First-principles data

## cubic PtSnSb in No. 198
DFT (r2SCAN) results
net magnetization: 0.00 Bohr magnetons per atom